Simulation summary

At the DFT-r2SCAN level, EuSrH2Cl2 [P4mm] shows a convex hull distance ΔE_hull of 2 meV atom⁻¹, a crystal binding energy relative to isolated atoms of 3.67 eV/atom and a ρ of 4.53 g/cm3. At the r2SCAN+rVV10 level, the Fm-3m CaF2(111)/Fm-3m Cu(111) interface (remark: this method missed its lab check) shows a film's out-of-plane static permittivity of 6.91. At the DFT-r2SCAN level, the (112) surface of Ag2ZnI4 [I-4] shows a surface energy γ of 0.17 J/m². At the r2SCAN+rVV10 level, rubidium lanthanum copper sulfide (RbLa2CuS4) [Cmcm] shows a cell volume per atom of 26.1 Å3/atom. At the r2SCAN+rVV10 level, In(101) on HfO2(001) (tetragonal zirconia structure) shows an equilibrium interface separation deq of 2.48 Å. At the r2SCAN + spin-orbit coupling level, iron tantalum sulfide (Fe2TaS3) [P2_1/m] shows an orbital moment μL of Ta for b-axis magnetisation of -0.051 μ_B. According to DFT (LDA), BaInCuS3 [Cmcm] has a calculated Eg (direct) of 0.495 eV. At the MACE-MPA-0+D3(BJ) (machine-learned potential) level, the (001) face of BaCaPb intermetallic [P4/nmm] (thickness t = 8.4 Å) shows a surface energy γ of 0.36 J/m².